First-principles data

* scacchite (Cl₂Mn) in R3̄m, no. 166: DFT-PBE site-resolved spin magnetic moment of Mn 4.35 μ_B